MgVO3 (Cmcm), Al substituting for Mg, 1 in 6 by DFT-r2SCAN => unit-cell edge length a 5.223 Å, lattice parameter b 10.03 Å, cell parameter along the c axis 5.234 Å, average of the 5 shortest interatomic distances from the doping site 1.867 Å, atomic volume change ΔΩ/Ω$_0$ -1.129 %
tetragonal Na$_2$AsF$_5$ (I4mm) by DFT-PBEsol => direction-averaged hole mass m$_h$ (harmonic mean) 3.910 m₀
trigonal Te$_4$AsP$_3$I$_4$ (P3m1) by DFT (LDA) => direction-averaged hole mass m$_h$ (harmonic mean) 0.358 m₀, highest phonon frequency at q = 0 for the cell used in the calculation 303.6 cm⁻¹, ΔE$_{mix}$ vs. P3m1 TeAsI and P3m1 TePI 2.212 meV/atom
α-SrGeP$_2$O$_8$ by GW (G0W0@r2SCAN) => calculated minimum direct band gap 8.20 eV, VBM quasiparticle weight Z 0.81, QP renormalization factor Z$_{CBM}$ 0.85, calculated band-gap energy (incl. SOC) 8.03 eV, calculated smallest direct gap including spin–orbit coupling (SOC) 8.20 eV
orthorhombic La$_3$SbO$_7$ (Cmcm) by DFT-r2SCAN => mean La on-site force constant 195 N/m, mean Sb on-site force constant 523 N/m, mean O on-site force constant 161 N/m
triclinic La[B(OH)$_4$](SO$_4$)·H$_2$O (P-1) by r2SCAN+rVV10 shifted to the HSE06 gap => n (λ = 589 nm, E at 33° to c) 1.57, 589 nm refractive index along an indicatrix axis inclined at 37° to b 1.59, n(589 nm) at 24° from the a axis 1.60
trigonal Ca$_6$N$_3$I$_2$Cl (P-3m1) by DFT-r2SCAN => electron mass m* in the basal (ab) plane 0.59 m₀, c-axis electron effective mass 0.74 m₀
hexagonal Ni$_3$Zn$_2$O$_8$ (P6$_3$mc) by DFT-HSE06 => calculated E$_{gap}$ 1.84 eV
scheelite-type MoSrO$_4$ (I4$_1$/a), hydrogen in an interstitial position by r2SCAN with HSE06 band edges => number of unpaired spins in charge state +1 0.00, number of unpaired spins in charge state 0 1, number of unpaired spins in charge state -1 0.00
PdSe2 on WTeS by r2SCAN+rVV10 with HSE06 band edges (remark: this method failed a lab check: barrier for holes) => band offset VBM(WTeS) − VBM(PdSe$_2$) -0.0521 eV
orthorhombic W$_2$UAg$_2$O$_{10}$ (Pnma) by DFT-r2SCAN => electric field gradient V$_{zz}$ at U 76.4 ×10²¹ V/m², EFG asymmetry (U) 0.98, electric field gradient V$_{zz}$ at W -22.5 ×10²¹ V/m², EFG asymmetry (W) 0.77
3C-Ag(100) on a cubic GaN(100) substrate by r2SCAN+rVV10 (remark: this method failed a lab check: work of separation) => work per unit area to separate the interface into two free surfaces 2.25 J m-2